Simulation summary

formula	symmetry	functional	remark	static permittivity
RbBeSb	P63/mmc	DFT (PBEsol)	doubtful	11